DFT results

crystal, symmetry, system, functional, remark, result
tetragonal Zn2Al, "I4/mmm, no. 139", -, DFT (r2SCAN), -, volume-normalized absorption cross section of a small nanosphere in water (400–700 nm) 5.7 μm²/μm³; volume-normalized absorption cross section of a small nanosphere in water (700–1350 nm) 0.53 μm²/μm³
orthorhombic Zr5Ge2As2, "Cmce, no. 64", -, DFT (r2SCAN), -, real part ε_1 of the complex permittivity for 633 nm light 1.9; imaginary relative permittivity (2nk) at 633 nm 14
Ba2Fe3O8, P-1, -, r2SCAN+U, -, stiffness coefficient c24 24.1 GPa; stiffness coefficient c25 -11.0 GPa; stiffness coefficient c26 21.0 GPa; stiffness coefficient c34 5.9 GPa; stiffness coefficient c35 4.4 GPa; stiffness coefficient c36 -8.9 GPa
Ca4Pt2N, I4/mmm, -, DFT (r2SCAN), -, Pt 5d orbital occupancy per atom 9.6; occupied Pt 5d band centre relative to E_F -2.58 eV; N 2p orbital occupancy per atom 4.8; occupied N 2p band centre relative to E_F -2.00 eV
tetragonal Hf3SiO8, "I-42m, no. 121", -, HSE06+BSE, -, lowest direct exciton binding energy 0.806 eV; lowest optically allowed excitonic transition energy 6.093 eV; BSE refractive index at 589 nm 2.118
tetragonal HgBeSe2, "I-42d, no. 122", Se antisite on the Hg site (Se_Hg), r2SCAN with HSE06 band edges, further charges may be stable, free-to-bound emission linewidth at 300 K (electron capture in charge state +1) 0.38 eV
monoclinic C12H16CuN4O4(011) surface, "P21/c, no. 14", "H termination above 4 H (out of CH4), C (out of CH4) and C2H, from the bulk band edges", hybrid DFT (HSE06), -, surface electron affinity χ 1.5 eV
tetragonal MgPd4Al3, "I4/mmm, no. 139", -, DFT (r2SCAN), -, crystal density 7.59 g cm⁻³; formation energy with respect to competing phases 12 meV per atom; cohesive energy (E_coh) 4.48 eV atom⁻¹; electronic DOS g(E_F) 0.32 per eV per atom